Computed values

Compound & Symmetry & Functional & Density [g/cc] & Atomization energy per atom [eV per atom] \\
\hline
cubic Mg$_3$WO$_6$ & Pa$\bar{3}$ & r²SCAN & 4.95 & 5.72 \\